manganese(III) arsenate (MnAsO₄) [Cc] by r²SCAN+U → cell volume V (24 atoms) 270.0 Å³
O₆Sr₂TiZr [P4/mmm] by MACE-MPA-0 (machine-learned potential) → unit cell volume (10 atoms) 135.8 Å³, volume per atom 13.58 Å³